fluorite-type AuGa2 / PBE / cell volume: 238.2 Å³ / number of atoms in the cell: 12
Re4Se5Te3 (P3m1) / PBE+D3(BJ) / conventional cell volume: 250.4 Å³ / number of atoms in the cell: 12
TiCoNiAl5 (I4mm, no. 107) / r2SCAN / cell volume (16 atoms): 216.9 Å³ / volume per atom: 13.56 Å³
ordered BaAs0.25P2.75 (P1, no. 1) / r2SCAN / cell volume (16 atoms): 412.1 Å³
Na2TlAgBr4 (P4/mmm, no. 123) / r2SCAN / unit cell volume: 233.7 Å³ / number of formula units Z: 1 / volume per atom: 29.21 Å³
NiAl5 (P-3m1, no. 164) / EAM (force field) / volume of the conventional unit cell: 94.72 Å³ / number of formula units Z: 1
ordered Hg0.75Cd0.25Te (P-43m, no. 215) / HSE06+D3 / cell volume (8 atoms): 267.5 Å³
Y6RhCu5 (Cmmm, no. 65) / r2SCAN / unit cell volume (Z = 2): 495.1 Å³ / volume per atom: 20.63 Å³
CaHgBr2 (R-3m) / PBEsol / unit cell volume (hexagonal axes, 12 atoms): 484.3 Å³ / volume per atom: 40.36 Å³
MnCo (P-6m2, no. 187) / PBEsol / cell volume (Z = 1): 20.02 Å³
MnFeIn2 (Fm-3m, no. 225) / PBEsol / conventional cell volume: 254.6 Å³ / number of atoms in the cell: 16 / volume per atom: 15.91 Å³
Na3UV2S6 (C2/m, no. 12) / r2SCAN / unit cell volume (Z = 2): 474.2 Å³
LiLaTe2 (P3m1, no. 156) / PET-OMat-S (machine-learned potential) / unit cell volume: 140.0 Å³ / number of atoms in the cell: 4 / volume per atom: 35.01 Å³
HfMoO5 (P4/n) / r2SCAN+rVV10 / unit cell volume: 198.1 Å³ / number of atoms in the cell: 14
UO2Cl (P21/m, no. 11) / r2SCAN+rVV10 / volume of the conventional unit cell (8 atoms): 131.6 Å³
ZrTi2S3Se3 (P3m1) / r2SCAN+D3(BJ) / volume of the conventional unit cell: 195.5 Å³ / number of formula units Z: 1